DFT results

## InPdTiMg in P4mm, no. 99, on the lattice of MgTiCuIn
PBEsol results
electronic DOS in a window of about ±0.2 eV centered on the Fermi energy: 0.893 states/eV per atom
average v_F: 2.850 10⁵ m/s
direction-averaged ω_p: 4.130 eV
Drude plasma frequency for light polarized in the basal plane: 3.794 eV
bare c-axis plasma frequency ω_p,c: 4.731 eV
ρ_0λ averaged over transport directions: 11.80 10⁻¹⁶ Ω m²

## Be2SeS in P-4m2, no. 115
r2SCAN + SOC results
spin-orbit split-off energy: 0.29 eV
spin splitting of the valence band: 0.00 meV
conduction-band spin splitting: 0.00 meV

## InGeWO6 in P42nm, at 300 K
r2SCAN+U results
lattice contribution to the thermal conductivity parallel to a: 15 W/mK
κ_L,b: 15 W/mK
lattice thermal conductivity along the c axis: 15 W/mK

## Pt2LaSr in P21/m, no. 11
r2SCAN results
σ_abs/V for a small spherical nanoparticle in water at λ = 400–700 nm: 12 μm²/μm³
σ_abs/V for a small spherical nanoparticle in water at λ = 700–1350 nm: 8.2 μm²/μm³